Calculated properties

hexagonal La₂O₃ (P3̄m1), Oᵢ defect, growth conditions most conducive to defect formation / r2SCAN with HSE06 band edges / E_form at the VBM (q = 0): 1.53 eV / E_form at the VBM (q = -1): 4.05 eV / E_form at the VBM (q = -2): 5.72 eV
Sr3GeO5 (P4/ncc), interstitial Ge, in the growth that favours it most / r2SCAN with HSE06 band edges (remark: further charges may be stable) / E_form at the VBM (q = +4): -3.62 eV / E_form at the VBM (q = +1): 1.96 eV / E_form at the VBM (q = 0): 4.64 eV / E_form at the VBM (q = -1): 8.56 eV
HgZnS2 (Pmn21), Zn on Hg's site, in the growth that favours it most / r2SCAN with HSE06 band edges / E_form at the VBM (q = 0): -0.08 eV
wurtzite AlN (P63mc), interstitial Ti, in the growth that favours it most / r2SCAN with HSE06 band edges / E_form at the VBM (q = -2): 22.02 eV